Computed values

[r²SCAN+rVV10] Bi2In3Mg2 in C2/m, monoclinic: energy of formation = -0.04 eV per atom
[PET-MAD-S 1.6 (machine-learned potential)] AlB3N4 in R3m, rhombohedral: energy of formation = -1.14 eV per atom
[DFT (LDA)] SrSn4Se5 in Immm (remark: doubtful: it includes the strain energy of another functional's geometry): energy of formation = -0.73 eV per atom
[DFT (r2SCAN)] Fe3SnTa2 in P6_3/mmc, hexagonal: energy of formation = -0.03 eV per atom